Calculated properties

formula; space group; theory; modulus of elasticity in shear [GPa]; modulus of elasticity [GPa]; Poisson's ratio (μ); density [g/cm^3]; K [GPa]; Ranganathan–Ostoja-Starzewski anisotropy index
C3H9SBr; P2_1/m; r2SCAN+rVV10; 5.0; 13.1; 0.32; 1.81; 11.4; 4.2
AsBaF5; Pbcm; r²SCAN; 17.1; 42.2; 0.23; 4.30; 26.0; 0.94